First-principles data

AlCu₂Ba [R3̄m] | r²SCAN | cell volume (hexagonal axes): 275.6 Å³ | number of formula units Z: 3 | volume per atom: 22.97 Å³
RhRuLa₂Ge₄ [Pm] | PBEsol | cell volume: 159.4 Å³ | number of atoms in the cell: 8
GaScN₂ [Pmmn] | PBEsol | cell volume: 82.41 Å³ | number of formula units Z: 2
SrAl2TiO6 [I-42m] | SCAN | cell volume (Z = 2): 196.9 Å³ | volume per atom: 9.845 Å³
BaSr2Pb3Se5S [P1] | PET-MAD-S 1.6 (machine-learned potential) | cell volume (12 atoms): 368.2 Å³ | volume per atom: 30.68 Å³
BiSr₃O [Pm3̄m] | r²SCAN | cell volume (5 atoms): 138.8 Å³ | volume per atom: 27.77 Å³
Al₈Mo [I4/mmm] | r²SCAN | cell volume: 281.1 Å³ | number of atoms in the cell: 18
rock-salt TlBr [Fm3̄m] | LDA | cell volume: 271.1 Å³ | number of atoms in the cell: 8
delafossite LaCuO2 [R-3m] | PBE | cell volume (hexagonal axes, Z = 3): 221.6 Å³ | volume per atom: 18.47 Å³
CdZnSb₂Te₄Cl₂ [C2/m] | HISS | cell volume: 615.0 Å³ | number of formula units Z: 2
Ti2CoAl5 [C2/m] | r²SCAN | cell volume: 238.8 Å³ | number of atoms in the cell: 16
GaSe3S3Br3 [C2/m] | r2SCAN+D4 | cell volume: 1299 Å³ | number of formula units Z: 4
Ge₂Bi₂Te₅ [Cm] | LDA | cell volume (Z = 2): 558.8 Å³
Lu₈Na₃K₃O₁₅ [P3m1] | r2SCANh | cell volume: 408.3 Å³ | number of atoms in the cell: 29
WAl₂₄B₇N₃₂ [P1] | r²SCAN | cell volume (Z = 1): 620.8 Å³
CaSrSe₂S₂ [Pnc2] | SevenNet-l3i5 (machine-learned potential) | cell volume: 293.5 Å³ | number of formula units Z: 2
C6H14Cl4CoSb2 [P21/c] | r2SCAN+rVV10 | cell volume (108 atoms): 1372 Å³
PbNb₄C₂ [R3̄m] | HSE06 | cell volume (hexagonal axes): 321.0 Å³ | number of formula units Z: 3
MgZn4O8 [F-43m] | MACE-MPA-0 (machine-learned potential) | cell volume (52 atoms): 638.3 Å³
Ga₆V₂Hf₃ [Pmmn] | r²SCAN | cell volume (22 atoms): 367.4 Å³ | volume per atom: 16.70 Å³
InHg₂KSe₄ [I222] | r2SCAN+rVV10 | cell volume (16 atoms): 480.7 Å³
V3Hf3GeSi2 [P-62m] | r²SCAN | cell volume: 149.9 Å³ | number of atoms in the cell: 9
InRu₂W [P4/mmm] | r2SCAN+D3(BJ)-ATM+SOC | cell volume: 62.48 Å³ | number of atoms in the cell: 4
Ga₄In₂PAs₅ [P3m1] | PBEsol | cell volume: 288.4 Å³ | number of atoms in the cell: 12
Y₂CI₂ [P3̄m1] | r2SCAN+rVV10 | cell volume (5 atoms): 134.9 Å³
SnAl₄Rb₂Te₈ [C2] | r²SCAN | cell volume (30 atoms): 1034 Å³ | volume per atom: 34.48 Å³
Cs2NiPt3Ge4 [I212121] | r²SCAN | cell volume: 1018 Å³ | number of formula units Z: 4
Sn₄Al₂Sr₃ [C2/m] | r²SCAN | cell volume (Z = 2): 535.0 Å³ | volume per atom: 29.72 Å³
Sn₃Ge₅ [Cm] | optB88-vdW | cell volume: 458.7 Å³ | number of formula units Z: 2 | volume per atom: 28.67 Å³
ZnCdTe₂ [R3m] | vdW-DF2 | cell volume (hexagonal axes): 882.1 Å³ | number of formula units Z: 6
BiSr₂RbO₅ [Immm] | r²SCAN | cell volume: 310.3 Å³ | number of atoms in the cell: 18 | volume per atom: 17.24 Å³
NiPdGe₂ [Pmn2₁] | MACE-MPA-0 (machine-learned potential) | cell volume (8 atoms): 121.2 Å³ | volume per atom: 15.15 Å³